| compound | symmetry | method | result |
|---|---|---|---|
| wurtzite aluminium antimonide | - | DFT (LDA) | volume of the unit cell (Z = 2) 115.3 Å³ |
| zinc-blende ZnTe | - | DFT-PBEsol | volume of the unit cell (8 atoms) 222.5 Å³ |
| rutile SnO2 | P42/mnm | PET-MAD-S 1.6+D3(BJ) (machine-learned potential) | volume of the unit cell (6 atoms) 72.02 Å³; volume per atom 12.00 Å³ |
| RuPt | P4/mmm | SCAN+rVV10 | volume of the unit cell 27.82 Å³; number of formula units Z 1 |
| KTlI2 | C2/m | DFT-HSE06 | volume of the unit cell (8 atoms) 364.1 Å³; volume per atom 45.51 Å³ |
| 2H-WSSe | P6<sub>3</sub>mc | DFT (LDA) | volume of the unit cell 109.1 Å³; number of formula units Z 2 |
| titanium(IV) carbide | P-6m2 | SCAN | volume of the unit cell (Z = 1) 21.48 Å³ |
| TaMoTe<sub>4</sub> | P-6m2 | r²SCAN+rVV10 | volume of the unit cell 160.0 Å³; number of formula units Z 1 |